Simulation summary

Compound; Space group; Method; Remark; Result
ordered Hf0.5Zr0.5O2; #59; r2SCAN+D3(BJ)-ATM; -; "unit cell volume 133.5 Å³; number of atoms in the cell 12"
Au4NF; #215; PET-MAD-S 1.6 (machine-learned potential); -; "unit cell volume (6 atoms) 112.0 Å³; volume per atom 18.66 Å³"
Ti3AlN; #221; PBE; -; "unit cell volume 70.25 Å³; number of atoms in the cell 5"
spinel ZnCr2Se4; -; r²SCAN; -; "unit cell volume (56 atoms) 1169 Å³; volume per atom 20.88 Å³"
calcium wolframate (CaWO4); #88; r²SCAN; -; unit cell volume (Z = 4) 311.7 Å³
CrTiSi3C5; #156; r2SCAN+rVV10; -; "unit cell volume 110.5 Å³; number of formula units Z 1"
DyAg16Ga8Al7Te32; #82; r2SCAN+rVV10; -; unit cell volume (Z = 2) 3919 Å³
HfWN2; P-6; PBEsol; -; unit cell volume (12 atoms) 135.5 Å³
MgHg2Te3; Cc; r2SCANh; -; "unit cell volume 830.6 Å³; number of formula units Z 4"
Ti2NbSi; #63; r²SCAN; -; "unit cell volume 261.0 Å³; number of atoms in the cell 16; volume per atom 16.31 Å³"
LaTaN2O; #99; BEEF-vdW; -; unit cell volume (5 atoms) 69.77 Å³
Ag5SnPbO6; #149; PBE; -; "unit cell volume 199.0 Å³; number of formula units Z 1"
Pb2TiNbO6; #123; SevenNet-0 (machine-learned potential); -; "unit cell volume 132.4 Å³; number of formula units Z 1; volume per atom 13.24 Å³"
CdZn6Se7; #160; r²SCAN; -; "unit cell volume (hexagonal axes) 988.9 Å³; number of formula units Z 3"
Sr2Cu2SbAs; #74; r²SCAN; -; unit cell volume (24 atoms) 574.0 Å³
rocksalt cadmium monoxide; -; PBEsol; -; "unit cell volume 104.3 Å³; number of atoms in the cell 8"
Al2AsSb; R3m; SevenNet-l3i5 (machine-learned potential); -; "unit cell volume (hexagonal axes) 646.5 Å³; number of atoms in the cell 24"
Zr2Al3Ni; #166; r²SCAN; -; unit cell volume (hexagonal axes, Z = 3) 297.9 Å³
AuSbSe2; #166; LC-ωPBE; -; unit cell volume (hexagonal axes, 12 atoms) 336.7 Å³
InNiBi; F-43m; SOGGA; -; "unit cell volume 252.2 Å³; number of atoms in the cell 12"
Y4Rh2InGe4; C2/m; r²SCAN; -; "unit cell volume 451.0 Å³; number of formula units Z 2; volume per atom 20.50 Å³"
Sb3Te2; #12; PET-MAD-S 1.6 (machine-learned potential); doubtful; "unit cell volume (Z = 2) 315.4 Å³; volume per atom 31.54 Å³"
In4Al2NSbAs4; #6; HSE06; -; unit cell volume (12 atoms) 299.8 Å³
MgCdTe2; #115; PBEsol; -; "unit cell volume 134.3 Å³; number of formula units Z 1"